First-principles data

Sn4Pa (space group P4/mmm) | PBEsol | logarithmically averaged phonon energy ħω_log 10.8 meV | product λ⟨ω²⟩ of EPC constant and mean square phonon frequency 50 meV²